Computed values

Within hybrid DFT (HSE06), Li₅AlS₄ [Pm, No. 6] is found to have an E_form of -1.40 eV atom⁻¹. Within SCAN, GaAlAs₂ [P3m1, No. 156] is found to have an E_form of -0.48 eV atom⁻¹. Within DFT (r2SCAN), RhIr8Pt [P4/m] is found to have an E_form of 0.02 eV atom⁻¹. NaPS2 [C2/c] was studied in HSE06+D3, where its E_form equals -0.75 eV atom⁻¹. Within DFT (PBEsol), D022-TiGa3 [I4/mmm] is found to have an E_form of -0.44 eV atom⁻¹. ZnHf(BO₃)₂ [R3̄, No. 148] was studied in DFT (r2SCAN), where its E_form equals -2.75 eV atom⁻¹. TaTiC [P3m1, No. 156] was studied in DFT (r2SCAN), where its E_form equals -0.72 eV atom⁻¹. Within PBEsol+D3, LiIS₃ [P6₃, No. 173] is found to have an E_form of -0.38 eV atom⁻¹. Within DFT (r2SCAN), MgTlH₃ [Pm3̄m, No. 221] is found to have an E_form of 0.02 eV atom⁻¹. C₃H₂N₂Cl₄ [Cm, No. 8] was studied in r2SCAN+D4, where its E_form equals -0.11 eV atom⁻¹. Within DFT (r2SCAN), Pt5InAs [P4/mmm] is found to have an E_form of -0.40 eV atom⁻¹. Within DFT (r2SCAN), Fe₂BeAl [Fm3̄m, No. 225] (NSP calculation) is found to have an E_form of 0.20 eV atom⁻¹. PbNb₅Se₈ [C2/m, No. 12] was studied in DFT (r2SCAN), where its E_form equals -0.90 eV atom⁻¹. Na4CaP6O18 [C2/c] was studied in DFT (r2SCAN), where its E_form equals -2.51 eV atom⁻¹. LaAlTeO₆ [P3̄1c, No. 163] was studied in r2SCAN+rVV10, where its E_form equals -2.64 eV atom⁻¹. Within DFT (r2SCAN), Na5Bi4Se9 [C2/m] is found to have an E_form of -0.83 eV atom⁻¹. Zr₃P [I4̄, No. 82] was studied in DFT (r2SCAN), where its E_form equals -0.92 eV atom⁻¹. CoO(OH)2 [P212121] was studied in r2SCAN+U+rVV10, where its E_form equals -0.91 eV atom⁻¹. Within DFT (r2SCAN), HfCu₂Ga₅ [I4/mmm, No. 139] is found to have an E_form of -0.19 eV atom⁻¹. Within DFT (r2SCAN), Li₃Ti₂GeB₃O₁₂ [I4̄, No. 82] is found to have an E_form of -2.62 eV atom⁻¹. Within PET-MAD-S 1.6 (machine-learned potential), GaAl2NSb2 [Cm] is found to have an E_form of -0.28 eV atom⁻¹. RbLuTe₂ [R3̄m, No. 166] was studied in PET-OMAD-S (machine-learned potential), where its E_form equals -1.16 eV atom⁻¹. Li₂ZnGe [P6₃/mmc, No. 194] was studied in DFT (r2SCAN), where its E_form equals -0.39 eV atom⁻¹. Ca₂HfGeO₆ [P2₁/c, No. 14] was studied in DFT (PBE), where its E_form equals -2.78 eV atom⁻¹.